Simulation summary

RuPd5 in P-62m was studied in HSE06, where its unit-cell volume equals 87.45 Å³, its number of atoms in the cell equals 6 and its volume per atom equals 14.58 Å³.
CsCdNO3Cl2 in P63/mmc was studied in r2SCAN+rVV10, where its volume of the unit cell equals 374.2 Å³ and its number of formula units Z equals 2.
intermetallic Ni2MnFe in Pmmm was studied in MACE-MPA-0 (machine-learned potential), where its conventional cell volume equals 139.8 Å³ and its number of formula units Z equals 3.
Within PBEsol, CoPt2Cu in P4/mmm is found to have a unit cell volume of 52.45 Å³ and a number of formula units Z of 1.
Within WC, Ba2FeAgO6 in Fm-3m (remark: not the ground state) is found to have a unit cell volume (40 atoms) of 525.6 Å³ and a volume per atom of 13.14 Å³.
intermetallic Ce3Rh2 in R-3 was studied in r²SCAN, where its unit cell volume (hexagonal axes, 45 atoms) equals 1112 Å³.
antiperovskite Ba3SnO in Pm-3m was studied in WC, where its cell volume V (5 atoms) equals 158.2 Å³.
Within r2SCAN+rVV10, cesium thorium chloride (Cs3ThCl7) in R-3m is found to have a conventional cell volume (hexagonal axes) of 1275 Å³, a number of atoms in the cell of 33 and a volume per atom of 38.63 Å³.